Q: What does r2SCAN give for As3Ru2Sb in Pm (remark: signs depend on the cell's orientation)?
A: The piezoelectric stress coefficient e11 is -0.12 C m⁻², the piezoelectric stress coefficient e12 is 0.01 C m⁻², the piezoelectric stress coefficient e13 is -0.01 C m⁻², the piezoelectric stress coefficient e15 is 0.01 C m⁻², the piezoelectric stress coefficient e24 is 0.01 C m⁻² and the piezoelectric stress coefficient e26 is -0.21 C m⁻².

Task: estimate the MACE-MPA-0 (machine-learned potential) result for Ag5AuCu2 in P1.
Answer: K_0 94 GPa

Task: estimate the r2SCAN result for Al2Cu in I4/mmm.
Answer: avg. Bader vol. (Cu) 16.8 Å3 and avg. Bader vol. (Al) 12.9 Å3

Task: estimate the r2SCAN result for HfMo3Nb2 in Amm2.
Answer: electronic density of states near the Fermi level (within about 0.2 eV) 0.860 states/eV per atom, isotropically averaged Drude plasma energy 6.499 eV and product of resistivity and electron mean free path, averaged over directions 7.194 10⁻¹⁶ Ω m²

Q: What does HSE06 give for a phosphorus dopant on a sulfur site in CaCu2GeS4 in I-42m (on 1 of 16 sublattice sites) (remark: doubtful: it includes the strain energy of another functional's geometry)?
A: The ΔE_sub is 1.89 eV.

Q: What does r2SCAN+rVV10 give for C4H10Bi in P2_1/c?
A: The elastic shear modulus is 6.2 GPa, the E is 15.5 GPa, the Poisson's ratio ν is 0.25, the mass density is 3.09 g cm⁻³, the bulk modulus of elasticity is 9.8 GPa and the universal anisotropy index A^U is 0.49.

Task: estimate the r2SCAN+rVV10 result for AgCl5KPu in C2/c.
Answer: electron effective mass along c 6.2 m₀

Q: What does r2SCAN + SOC give for BiF4Rb in Pmmn?
A: The SOC-induced valence-band spin splitting is 0.00 meV, the α (VB spin splitting) is 0.00 eV Å, the conduction band spin-splitting energy is 0.00 meV and the spin-splitting strength α in the conduction band is 0.00 eV Å.

Task: estimate the r2SCAN+U+rVV10 result for CsMoBr6 in C2/c.
Answer: rate of change of the band gap with pressure -147 meV/GPa, theoretical derivative of the band gap with respect to ln V 2.27 eV, theoretical dE_g^dir/d ln V 2.04 eV, fractional change in magnetic moment per fractional change in volume -1.09 and bulk modulus of elasticity 15.4 GPa

Task: estimate the r2SCAN+rVV10 result for a disordered solid solution of Bi2Sb2Te3 in R-3m.
Answer: enthalpy of mixing 5.1 meV per atom, Ω (regular solution model) 0.035 eV per shared site, mass density 7.38 g cm⁻³ and (V − V_Vegard)/V_Vegard 0.5 %

Task: estimate the r2SCAN result for Nb6Ta5W in Immm.
Answer: electronic density of states near the Fermi level (within about 0.4 eV) 1.242 states/eV per atom, Hill shear modulus 53.84 GPa, Young's modulus E in the Hill approximation 148.0 GPa, polycrystalline Poisson's ratio ν (Hill average) 0.374, longitudinal wave speed c_L in a polycrystal 4.582 km/s and isotropic aggregate V_S 2.053 km/s

Q: What does r2SCAN give for NdEr3S6 in P21/m (at 600 K)?
A: The force from third-order IFCs as % of that from second-order IFCs at classical thermal displacements is 24, the percentage contribution of four-phonon processes to the scattering of heat-carrying phonons is 8 and the coherences' conductivity κ_C as a percentage of total lattice thermal conductivity is 14.

Task: estimate the r2SCAN+rVV10 result for GeP4Rb4S12 in C2/c.
Answer: elastic shear modulus 7.3 GPa, E 18.8 GPa, Poisson's ratio ν 0.29, mass density 2.72 g cm⁻³, bulk modulus of elasticity 14.2 GPa and universal anisotropy index A^U 0.92
As measured, GeP4Rb4S12 (monoclinic) has a density of 2.669 g/cm³ (X-ray diffraction).

Task: estimate the r2SCAN result for InRu5Sc2Si2 in P4/mbm.
Answer: bare plasma frequency ω_pl 3.27 eV, rms band velocity at the Fermi level 3.24 ×10⁵ m/s, resistivity–mean free path product (ρλ) 17.1 ×10⁻¹⁶ Ω m², smallest principal plasma frequency 2.19 eV, maximum plasma frequency 4.74 eV and best-axis ρλ 9.00 ×10⁻¹⁶ Ω m²

Q: What does PET-OMat-S (machine-learned potential) give for CdCoCsH6 in P312?
A: The C11 is 61.04 GPa, the C12 is 33.41 GPa, the C13 is 13.09 GPa, the C33 is 44.95 GPa and the C44 is -4.28 GPa.

Task: estimate the PBEsol result for TiVGe in I4/mmm.
Answer: wavenumber of the lowest-lying optical phonon at the Brillouin zone centre (negative if imaginary) 132.4 cm-1

Q: What does HSE06 give for beta1-Ni3Si?
A: The wavenumber of the lowest-lying optical phonon at the Brillouin zone centre (negative if imaginary) is 207.4 cm-1.

Q: What does r2SCAN give for FeNiPt in Amm2?
A: The Bader partial charge averaged over Fe sites is 0.73 e, the Bader partial charge averaged over Ni sites is 0.10 e and the Bader partial charge averaged over Pt sites is -0.83 e.

Task: estimate the r2SCAN+rVV10 result for AcNa2NdTe4 in P2/m.
Answer: density of states effective mass for electrons 0.74 m₀, N_c at 300 K 1.6e+19 cm⁻³, ΔE to next CB 0.06 eV, hole effective mass 0.91 m₀, m*_DOS,h 2.3 m₀ and effective DOS N_v (T = 300 K) 8.9e+19 cm⁻³

Task: estimate the r2SCAN result for Sc on Si's site in amorphous Si3N4 (mean over sites) (remark: the same calculation in HSE06 failed its lab check in oxides; a learned potential made the glass).
Answer: (0/1−) acceptor level above the valence band 0.26 eV

Q: What does HSE06 give for AgCrRb2S4 in Fddd?
A: The theoretical min. direct gap is 1.40 eV.

Q: What does r2SCAN give for CoCuLa2Zn in P2_1/m?
A: The product of resistivity and electron mean free path along the least favourable axis is 33.9 ×10⁻¹⁶ Ω m².

Q: What does N12 give for Nb6VPd in I4/mmm?
A: The electronic density of states near the Fermi level (within about 0.4 eV) is 1.087 states/eV per atom.

Task: estimate the r2SCAN result for La3MnO6S3W in P6_3/m.
Answer: principal EFG component V_zz at the La site -4.24 ×10²¹ V/m², EFG asymmetry (La) 0.45, magnitude of the La quadrupole coupling constant 21.1 MHz, position of the highest-frequency peak in the lanthanum NQR spectrum 4.43 MHz, principal EFG component V_zz at the Mn site 0.84 ×10²¹ V/m² and EFG asymmetry (Mn) 0.00